DFT results

PET-MAD, harmonic, at constant volume, on a structure that the potential relaxed and DFT didn't predicts that BiCu(CO3)2 (P21) has a harmonic heat capacity at 298 K by a learned potential of 159 J/(mol K).

PET-MAD, harmonic, at constant volume, on a structure that the potential relaxed and DFT didn't gives Ba2CuInS4 (P21/c) a harmonic heat capacity at 298 K by a learned potential of 188.0 J/(mol K).

PET-MAD, harmonic, at constant volume, on a structure that the potential relaxed and DFT didn't predicts that Ca2LaGaS5 (Pnma) has a harmonic heat capacity at 298 K by a learned potential of 207.0 J/(mol K).

PET-OMat, harmonic, at constant volume, on a structure that the potential relaxed and DFT didn't predicts that NdZr3Ta2 (P4/nmm) has a harmonic heat capacity at 298 K by a learned potential of 146.4 J/(mol K).